Simulation summary

At the r2SCAN + spin-orbit coupling level, electrons in MgGeN2 [I-42d] shows a thermoelectric power at 600 K and a carrier density of 1e+18 cm⁻³ of -407 μV/K, a thermoelectric power at 600 K and a carrier density of 1e+19 cm⁻³ of -217 μV/K and a thermoelectric power at 600 K and a carrier density of 1e+20 cm⁻³ of -73 μV/K.
According to r2SCAN, RbHS [Cmcm] ((001) biaxial strain, ε = +2%) has a ΔE vs. the undeformed cell of 1.426 meV/atom and an average in-plane stress (tensile positive) of 0.431 GPa.